Calculated properties

* CrIr₅ [Cmmm, #65]: PBEsol+DMFT Sommerfeld coefficient 17.778 mJ/(mol K²)
* Ru₂Ga₃ [I4/mmm, #139]: PBEsol+DMFT Sommerfeld coefficient 4.565 mJ/(mol K²)
* La₁₁Cu₄Al₉ [Cmmm, #65]: r2SCAN energy above the convex hull 48 meV atom⁻¹, cohesive energy 4.15 eV per atom, total density of states (TDOS) at EF 0.60 per eV per atom, Sommerfeld parameter γ from the bare DOS at EF 33.6 mJ/(mol K²), mass per unit volume 5.52 g/cm^3
* ordered W₀.₅Mo₀.₅ [P4/nmm, #129]: r2SCAN energy above the convex hull 7 meV atom⁻¹, cohesive energy 6.80 eV per atom, total density of states (TDOS) at EF 0.49 per eV per atom, Sommerfeld parameter γ from the bare DOS at EF 1.16 mJ/(mol K²), mass per unit volume 14.72 g/cm^3, formation energy per atom including spin-orbit coupling 0.007 eV per atom
* Zr₂PtPdAl₂ [Amm2, #38]: PBEsol+DMFT Sommerfeld coefficient 8.208 mJ/(mol K²)
* (001)-oriented CoCr₂Se₄ surface [C2/m, #12], 5.4 Å film: PBEsol+DMFT Sommerfeld coefficient 34.762 mJ/(mol K²)
* BaScAu [P4/nmm, #129]: r2SCAN energy above the convex hull 85 meV atom⁻¹, cohesive energy 3.72 eV per atom, total density of states (TDOS) at EF 1.20 per eV per atom, Sommerfeld parameter γ from the bare DOS at EF 8.52 mJ/(mol K²), mass per unit volume 6.95 g/cm^3, formation energy per atom including spin-orbit coupling -0.594 eV per atom
* Au₄MoO₄ [P2₁/c, #14]: PET-MAD, harmonic, on a structure that the potential relaxed and DFT didn't upper-to-lower edge frequency ratio of the lowest phonon band gap (machine-learning potential, 1 if no gap) 1.03, vibrational zero-point energy calculated with a machine learning force field 49.2 meV atom⁻¹, MLIP vibrational entropy S_vib at 298 K 279.9 J/(mol K)
* amorphous Hf60Cu40: r2SCAN (remark: a learned potential made the glass) vibrational entropy at room temperature 4.96 k_B per atom, ZPVE 23.3 meV atom⁻¹
* ZrTiPSe2 [P2/m]: PBEsol+DMFT Sommerfeld coefficient 4.895 mJ/(mol K²)
* Hf2NbS3Te3 [P3m1]: PBEsol+DMFT Sommerfeld coefficient 16.254 mJ/(mol K²)
* KAuPaTe4 [P21/m]: r²SCAN+rVV10 energy above the convex hull 39 meV atom⁻¹, cohesive energy 3.87 eV per atom, total density of states (TDOS) at EF 0.22 per eV per atom, Sommerfeld parameter γ from the bare DOS at EF 3.57 mJ/(mol K²), mass per unit volume 7.44 g/cm^3, formation energy per atom including spin-orbit coupling -0.796 eV per atom
* ordered Mg₀.₂Hg₀.₈Se [I4̄m2, #119]: r²SCAN+rVV10 energy above the convex hull 31 meV atom⁻¹, cohesive energy 2.30 eV per atom, total density of states (TDOS) at EF 0.003 per eV per atom, Sommerfeld parameter γ from the bare DOS at EF 0.012 mJ/(mol K²), mass per unit volume 7.15 g/cm^3, formation energy per atom including spin-orbit coupling -0.477 eV per atom
* NpTe₂ [P4/nmm, #129]: r²SCAN+rVV10 cohesive energy 4.52 eV per atom, total density of states (TDOS) at EF 0.20 per eV per atom, Sommerfeld parameter γ from the bare DOS at EF 1.41 mJ/(mol K²), mass per unit volume 9.09 g/cm^3, formation energy per atom including spin-orbit coupling -1.139 eV per atom
* L12 VPd₃: PBEsol+DMFT (remark: not the ground state) Sommerfeld coefficient 73.40 mJ/(mol K²)
* Nb₄Ru₇Ge₆ [Im3̄m, #229]: r2SCAN energy above the convex hull 106 meV atom⁻¹, cohesive energy 5.81 eV per atom, total density of states (TDOS) at EF 0.59 per eV per atom, Sommerfeld parameter γ from the bare DOS at EF 23.8 mJ/(mol K²), mass per unit volume 9.80 g/cm^3